Calculated properties

## AlMn$_{3}$ (I4/mmm, tetragonal)
DFT-r2SCAN results
d(log moment)/d(log volume): 1.04
K: 99.4 GPa